Calculated properties

1. (110) SnMoF<sub>5</sub> surface (No. 15), Sn termination above 2 F: r2SCAN+U outer atoms move out from slab middle (Sn) -0.10 Å
2. CoSO4 (Cmcm), (110) surface, ending in half a plane of Co over O: r2SCAN+U outer atoms move out from slab middle (Co) -0.97 Å
3. (11-22) Ca<sub>6</sub>FeN<sub>5</sub> surface (No. 193), N (out of Ca<sub>2</sub>N) termination above N, half a layer of Fe, Ca, 2 Ca, 2 Ca (out of Ca<sub>2</sub>N) and N: DFT (r2SCAN) outer atoms move out from slab middle (N) -0.42 Å
4. (10-12) Ba<sub>3</sub>Cr<sub>2</sub>MoO<sub>9</sub> surface (No. 194), half a layer of Ba termination above BaO<sub>2</sub>: r2SCAN+U outer atoms move out from slab middle (Ba) -0.06 Å